First-principles data

## Mg₂Cd₂SSe₃ (Cm, monoclinic)
PET-OMAD-S (machine-learned potential) results
heat of formation: -0.92 eV per atom